First-principles data

Zr₆MoRu₅ (space group Cmmm), 99Ru Mössbauer spectroscopy
functional: r2SCAN
mean isomer shift δ with respect to metallic ruthenium: -0.04 mm/s